Task: estimate the HSE result for YPd₂Zn (R3̄m, rhombohedral) (remark: doubtful: it includes the strain energy of another functional's geometry).
Answer: total energy with respect to the Pmma structure -85.13 meV atom⁻¹